monoclinic GaHg₂CuS₄ (0 1 0) surface [Cm] by r²SCAN => VBM depth below vacuum 5.1 eV
monoclinic C₃H₅N₂O₄PZn [P2₁/c] by r2SCAN+rVV10 => atomic volume 10 Å³ per atom
triclinic Al₄Co₄CaSrN₈ [P1] by PBEsol => magnetic moment per atom 0.1 μB per atom
monoclinic ZrSc₃S₄ [P2/c] by r²SCAN => perceptual lightness L* 88, a* -2, CIE 1976 b* coordinate 16, chroma C* 16
monoclinic PdBa₆N [C2/m] by r2SCAN+rVV10 => atomic volume 45 Å³ per atom
TaSi₂ (0001) [P6₄22] with a NbAs (001) [I4₁md] overlayer by r2SCAN+rVV10 => minimum interfacial distance 2.58 Å
orthorhombic barium tellurate [Pbcn] by r²SCAN => nearest-neighbour Te–O distance 1.85 Å, nearest-neighbour Ba–O distance 2.66 Å
triclinic SrCuMgP₂O₈ [P1̄] by r2SCAN+U => principal EFG component V_zz at the Sr site 6.25 ×10²¹ V/m², Sr quadrupolar asymmetry parameter η_Q 1, magnitude of the Sr quadrupole coupling constant 46.1 MHz, highest zero-field quadrupole resonance frequency of the Sr nuclei 7.02 MHz, principal EFG component V_zz at the Cu site -17.5 ×10²¹ V/m², Cu quadrupolar asymmetry parameter η_Q 0.10